Compound	Space group	Case	Method	Remark	Result
C12H15Cl3NO5P	P21	-	r2SCAN+rVV10	-	phosphorus electric field gradient (Vzz) -5.33 ×10²¹ V/m²; EFG asymmetry parameter η at the P site 0.74; nitrogen electric field gradient (Vzz) -8.91 ×10²¹ V/m²; EFG asymmetry parameter η at the N site 0.11; magnitude of e²qQ/h at the N site 4.40 MHz; highest nuclear quadrupole resonance frequency of nitrogen 3.43 MHz
La2O3	-	Al migration by the interstitial mechanism, hexagonal, charge +1	RPA+ on HSE06's orbitals	The lowest form's or the saddle's largest moves, in the smaller cell and then in HSE06, add up to over 0.8 Å, so HSE06's value is less sure; this method missed its lab check	(0 0 1) in-plane migration barrier 1.07 eV
AuNiZn2	No. 139	-	r²SCAN	metallic, and in good metals electrons carry most of the heat	B/G ratio 3.47; longitudinal sound velocity vL 4.25 km/s; transverse acoustic velocity 1.94 km/s; average sound velocity 2.19 km/s; characteristic Debye temperature Θ 273 K; minimum lattice thermal conductivity κ_min 0.80 W/(m·K)
TaNbAu8Ag2	P4/mmm	1 + 1 superlattice	PET-MAD-S 1.6 (machine-learned potential)	-	ΔHf -0.1 eV per atom
FeO4Pt	No. 44	-	GAM	-	magnetic moment 0.0 μ_B/atom
AcFePuO6	P312	-	r2SCAN+U	-	V/N 15 Å³ per atom
amorphous AlN	-	interstitial Cl	HSE06	this method missed its lab check in oxides; a learned potential made the glass; only 2 of 6 sites gave a value	σ of the vertical level E − EV over sites, q = +1 → 0 0.32 eV
LaPaGe2O8	I-4m2	-	r²SCAN	-	electron effective mass along the c axis 15 m_e
Cu2In2TeS3	C2	at 300 K	r²SCAN	-	size of cubic forces relative to harmonic forces in per cent for classical thermal motion 23; four-phonon percentage of the total scattering rate of heat-carrying phonons 17; percentage contribution of tunneling to thermal conductivity 2
CoFe3	No. 74	-	r²SCAN	-	average Bader volume of Fe 11.4 Å^3; average Bader volume of Co 11.8 Å^3
a-ZrO2 covered by Co3Fe	-	-	r²SCAN	a learned potential made the glass	separated-electrode WF 4.289 eV; rigid work of separation 2.023 J m-2
Cs3RbS2	P-4m2	at 1.5 GPa	PBEsol	-	lowest zone-centre optic mode frequency (negative when imaginary) 46.42 cm⁻¹; average electronic part of the relative permittivity 3.717; long-wavelength index of refraction (isotropic average) 1.928; optical birefringence (extraordinary minus ordinary) -0.001